Ba2Ag12Al5 [R-3m, no. 166] was studied in r2SCAN, where its unit cell volume (hexagonal axes) equals 1135 Å³, its number of formula units Z equals 3 and its volume per atom equals 19.91 Å³.